First-principles data

compound & space group & system & expt. & method & remark & result \\
\hline
Tl3BS4 & C2 & - & - & r²SCAN+rVV10 & - & energy above the convex hull 66 meV per atom; cohesive energy per atom 3.59 eV per atom; ρ 6.30 g/cm³; DFT+SOC formation energy -0.339 eV per atom \\
KH5P2O8 & P2_1/c & - & - & DFT (r2SCAN) & - & per-axis rms displacement of K atoms from equilibrium at 0 K 0.069 Å; per-axis rms displacement of H atoms from equilibrium at 0 K 0.130 Å; per-axis rms displacement of P atoms from equilibrium at 0 K 0.053 Å; per-axis rms displacement of O atoms from equilibrium at 0 K 0.075 Å \\
SnZn2As2Se & I-4m2 & (116)-oriented surface & - & DFT (r2SCAN) & - & specific surface energy 0.58 J/m2 \\
tetragonal TiSrO3 & - & N_O center, on the 4a site, fractional coordinates 0, 0, 0.25 & - & r²SCAN with HSE06 band edges & By its imaginary polar vibration the perfect crystal would distort at 0 K, and these numbers are for the undistorted form & luminescence band width at 300 K for capture of an electron by the defect with charge 0 0.66 eV \\
Ti3MnO8 & P6_3mc & - & - & r²SCAN+U & - & ab-plane effective electron mass 7.2 m₀; electron effective mass along the c axis 4.4 m₀ \\
CoSrO3 & Pna2_1 & - & CoSrO3 (perovskite, Pm-3m): density = 5.605 g/cm³ (from unit-cell volume) & r²SCAN+U & - & energy above the convex hull 1 meV per atom; ρ 5.31 g/cm³ \\
Nb4Fe2BaO14 & P-1 & - & - & r²SCAN+U & - & shear modulus μ 23.5 GPa; modulus of elasticity in tension 59.8 GPa; negative ratio of transverse to axial strain 0.27; ρ 3.95 g/cm³; inverse volume compressibility 34.7 GPa; AU 1.9 \\
YAgMgCa & F-43m & uniaxial strain ε = +3.6% along [110] & - & DFT (r2SCAN) & without LO-TO splitting & maximum zone-center phonon frequency (no LO-TO splitting) 232 cm⁻¹ \\
MgCa5Te6 & C2/m & V_Te center, Wyckoff position 4i (0.26, 0, 0.74) & - & hybrid DFT (HSE06) & further charges may be stable & trap level Et − Ev (2+/1+) 1.39 eV; trap depth Ec − Et (2+/1+) 0.98 eV; trap level Et − Ev (1+/0) 1.70 eV; trap depth Ec − Et (1+/0) 0.67 eV \\
aragonite (CaCO3) & - & Cu_i center, under the most favorable growth conditions for the defect & - & r²SCAN with HSE06 band edges & further charges may be stable & formation energy at the VBM for charge state +2 -1.74 eV; formation energy at the VBM for charge state +1 -0.36 eV; formation energy at the VBM for charge state 0 5.00 eV; formation energy at the VBM for charge state -1 10.23 eV \\
Sc3AuN & Pm-3m & - & - & DFT (r2SCAN) & - & atomic volume 16.8 Å³ per atom \\
NiLa2P & Cmcm & - & - & r²SCAN+rVV10 & - & plasma frequency ωp 2.68 eV; root mean square (RMS) electron velocity on the Fermi surface 3.56 ×10⁵ m/s; product of electrical resistivity ρ and carrier mean free path λ 26.0 ×10⁻¹⁶ Ω m²; minimum unscreened plasma frequency 0.96 eV; largest principal value of ωp 3.61 eV; product of resistivity and electron mean free path along the most favourable axis 14.7 ×10⁻¹⁶ Ω m² \\